Simulation summary

RbK2PdF6 (#14) by r²SCAN -> energy above hull 31 meV/atom, cohesive energy 3.63 eV/atom, density 3.52 g/cm³
Pt4Cu3Al (C2/m) by HSE -> density of states within about 0.2 eV of the Fermi level 0.297 states/eV per atom
TaN(10−11) (ε-TaN structure) covered by Ag(001) by r2SCAN+rVV10 -> work of separation 1.99 J/m², work of adhesion (at most twice the metal's surface energy) 1.99 J/m², contact angle 57 degrees, spacing 1.80 Å
La6P3TeS2 (C2/m) by r2SCAN+rVV10 -> unscreened plasma energy of free electrons 3.65 eV, least unscreened plasma energy over polarisations 3.39 eV, lowest plasmon 1.52 eV, width of clear window above plasmon 0.53 eV, sunlight absorbed by an opaque piece 59 %, daylight through a 10 nm film 71 %
a-Si2N2O, Al_{Si}, mean over sites, Fermi level at the valence band's top, against fcc Al and Si by r²SCAN (remark: the same calculation in HSE06 failed its lab check in oxides; a learned potential made the glass) -> formation energy (charge 0) 0.79 eV, formation energy (charge -1) 1.17 eV
Ca2Ni3PtSi4 (#115) by r²SCAN -> elastic constant (C11) 207 GPa, elastic constant (C12) 59.3 GPa, elastic constant (C13) 98.2 GPa, elastic constant (C33) 204 GPa, elastic constant (C44) 78.6 GPa, elastic constant (C66) 29.0 GPa
cubic LaSe(100) on top of cubic GaP(100) by r2SCAN+rVV10 (remark: this method failed a lab check: work of separation) -> work of separation 1.37 J/m²
DyIrSi3 (#107), +2% uniaxial strain along [100], other dimensions held by GGA-PBEsol -> net moment 0.92 μB per atom
Co4Ni2Pd3 (#12) by r²SCAN -> mean Bader basin volume (Co) 10.9 Å³, mean Bader basin volume (Ni) 11.0 Å³, mean Bader basin volume (Pd) 15.0 Å³
SnSbBS4 (#4) by r2SCAN+rVV10 -> energy above hull 0.0 meV/atom, cohesive energy 4.01 eV/atom, density 3.85 g/cm³, formation energy with spin-orbit coupling -0.453 eV/atom
(001)-oriented Ba3MgGeN4 surface (#52), 3 Ba termination above 2 N, from the bulk band edges by r²SCAN -> surface electron affinity 0.18 eV
Y4HfRh5 (#123) by HSE -> calculated band gap 0.00 eV
C11H8AgN5O3 (#2) by r2SCAN+rVV10 -> hole mass (at 2° from b) 18 m_e
α-SnO (P4/nmm), sheet, 3 layers by r2SCAN+D3(BJ) -> cleavage energy 0.50 J/m²
Ba3Al2HfO8 (P-3m1) by r²SCAN -> energy above hull 50 meV/atom, cohesive energy 6.36 eV/atom, density 6.05 g/cm³, formation energy with spin-orbit coupling -3.329 eV/atom
SrCo4In2Ge4 (#121) by r²SCAN -> calculated least direct gap 0.44 eV
NH4H2PO3 (#14) by r2SCAN+rVV10 -> bulk modulus 20 GPa
Li6Mn9O20 (#2) by r2SCAN+U -> shear modulus 67 GPa, Young's modulus 170 GPa
CsBa2Sr(CN2)(N3)F4 (#67) by r2SCAN+rVV10 -> energy of formation -2.15 eV per atom
Si5C (#10), As_{C}, 1 in 4 by GGA-PBEsol -> density of states within about 0.4 eV of the Fermi level 0.103 states/eV per atom
Ca6Pt2O (#14) by r²SCAN -> states at Fermi level with spin-orbit coupling 0.34 per eV per atom, cohesive energy with spin-orbit coupling 4.05 eV/atom
LiCaN (#62) by r2SCAN shifted to the HSE06 gap -> calculated onset above band gap 0.40 eV, onset of direct absorption at 10 per μm 3.44 eV, direct absorption at 589 nm 0.00 per μm, efficiency of an ideal solar cell 0.5 μm thick by direct absorption 6.1 %
NaAlGe (#129) by vdW-DF2 -> longitudinal speed of sound 4.17 km/s, transverse speed of sound 2.29 km/s, Debye temperature 265 K
perovskite BaZrS3 (Pnma), Al on Zr's site, in the growth that favours it most by r2SCAN+rVV10 with HSE06 band edges -> formation energy with Fermi level in mid gap 1.13 eV